{"formula": "Zr4S5Se3", "sg": "Cm, No. 8", "xc": "r²SCAN+D3(BJ)", "volume of the unit cell [Å³]": 570.8, "number of atoms in the cell": 24}
{"formula": "FeNi14Pd", "sg": "Amm2", "xc": "r²SCAN", "volume of the conventional unit cell (Z = 2) [Å³]": 351.0}
{"formula": "K2MnCl4·2H2O", "sg": "I-42m", "xc": "r²SCAN+U", "unit cell volume [Å³]": 442.0, "number of atoms in the cell": 26, "volume per atom [Å³]": 17.00}
{"formula": "Ca2NbSnO6", "sg": "P4/mmm, No. 123", "xc": "PBEsol", "unit cell volume (10 atoms) [Å³]": 129.4, "volume per atom [Å³]": 12.94}
{"formula": "Sc6Ti7N12", "sg": "R-3", "xc": "r²SCAN", "volume of the unit cell (hexagonal axes, Z = 3) [Å³]": 800.2}
{"formula": "La2TiMoN4", "sg": "P-6m2", "xc": "PET-MAD-S 1.6 (machine-learned potential)", "unit cell volume (Z = 1) [Å³]": 103.1, "volume per atom [Å³]": 12.88}
{"formula": "Au8Cd3", "sg": "C2/m, No. 12", "xc": "HSE06", "volume of the unit cell [Å³]": 399.9, "number of formula units Z": 2}
{"formula": "CuSe (copper(II) selenide)", "sg": "C2/c, No. 15", "xc": "HSE06", "volume of the conventional unit cell (Z = 8) [Å³]": 372.5}
{"formula": "Ba3Zr2SnO9", "sg": "P-3m1, No. 164", "xc": "SevenNet-l3i5 (machine-learned potential)", "cell volume V [Å³]": 227.0, "number of atoms in the cell": 15}
{"formula": "Rh3Bi2Te", "sg": "Cmcm, No. 63", "xc": "r²SCAN", "cell volume V [Å³]": 495.8, "number of formula units Z": 4, "volume per atom [Å³]": 20.66}
{"formula": "ε-indium monoselenide", "xc": "PET-MAD-S 1.6+D3(BJ) (machine-learned potential)", "unit-cell volume (Z = 4) [Å³]": 234.0}
{"formula": "La3AcO4Cl4", "sg": "Pmm2, No. 25", "xc": "r²SCAN", "unit-cell volume [Å³]": 241.7, "number of formula units Z": 1, "volume per atom [Å³]": 20.14}